Calculated properties

rhombohedral Y-Mg-Co compound Y₃MgCo₈ [R3m] by r2SCAN with spin–orbit coupling => magnetic anisotropy energy 0.074 meV per magnetic atom, magnetic hardness parameter 1.27, bound on the energy product 82 kJ/m³, spin magnetisation 0.64 T
C7H14MnO12 [P-1] by r2SCAN with spin–orbit coupling => magnetic anisotropy energy 0.0056 meV per magnetic atom
tetragonal CaMnSi (calcium manganese silicide) [P4/nmm] by r2SCAN with spin–orbit coupling => magnetic anisotropy energy 0.12 meV per magnetic atom